DFT results

Q: What does r²SCAN give for Rh₅Ga₂As in #55?
A: The DOS at the Fermi level is 0.67 per eV per atom.

Task: estimate the r²SCAN result for Ga7Al3 in C2/m.
Answer: DOS at the Fermi level 0.36 per eV per atom

Q: What does r²SCAN give for InTi5Se8 in C2/m?
A: The DOS at the Fermi level is 0.36 per eV per atom.

Q: What does r2SCAN+rVV10 give for Th₂PuSe₃ in #164?
A: The DOS at the Fermi level is 0.71 per eV per atom.